[GFN1-xTB (tight binding)] wurtzite BP: conventional cell volume = 47.93 Å³, number of atoms in the cell = 4
[r²SCAN] Zr5Hf [Pmmm, orthorhombic]: conventional cell volume = 137.3 Å³, number of atoms in the cell = 6
[r²SCAN] Am2Sr2O5 [Cmcm, orthorhombic]: conventional cell volume (Z = 4) = 594.4 Å³
[r2SCAN+rVV10] TlBi [P21/m]: conventional cell volume = 251.4 Å³, number of atoms in the cell = 8
[HSE] V3IrN [Pm-3m]: conventional cell volume (Z = 1) = 57.75 Å³
[r²SCAN] TlNa [P6_3/mmc, hexagonal]: conventional cell volume (Z = 4) = 237.0 Å³
[GGA-PBE] GaLi3Cs2S4 [C222, orthorhombic]: conventional cell volume = 488.2 Å³, number of atoms in the cell = 20, volume per atom = 24.41 Å³
[GGA-PBEsol] Sr2ScReO6 [Fm-3m]: conventional cell volume (Z = 4) = 506.6 Å³, volume per atom = 12.67 Å³